DFT results

| formula | symmetry | method | result |
|---|---|---|---|
| Ti2Ru3Sb2 | R3m | r2SCAN | highest mode slope 1.9 cm-1/GPa; highest mode Gruneisen parameter 1.37; least Gruneisen parameter of modes from 50 cm-1 1.22; bulk modulus 193 GPa |
| Ag2FeSnS4 | I-42m | r2SCAN | highest mode slope 5.8 cm-1/GPa; highest mode Gruneisen parameter 1.11; least Gruneisen parameter of modes from 50 cm-1 -1.2; bulk modulus 61 GPa |
| Cd2Si2AsP3 | C2 | r2SCAN | highest mode slope 8.9 cm-1/GPa; highest mode Gruneisen parameter 1.49; least Gruneisen parameter of modes from 50 cm-1 -1.3; bulk modulus 79 GPa |
| Ba2Nb2O7 | Cmc21 | r2SCAN | highest mode slope 5.7 cm-1/GPa; highest mode Gruneisen parameter 0.36; bulk modulus 55 GPa |
| ordered Hf0.5Ti0.5N | P4/mmm | r2SCAN | highest mode slope 3.6 cm-1/GPa; highest mode Gruneisen parameter 1.83; least Gruneisen parameter of modes from 50 cm-1 1.23; bulk modulus 282 GPa |
| rhombohedral double perovskite lanthanum nickel manganite | - | r²SCAN+U | highest mode slope 6.1 cm-1/GPa; highest mode Gruneisen parameter 1.64; least Gruneisen parameter of modes from 50 cm-1 -0.31; bulk modulus 179 GPa |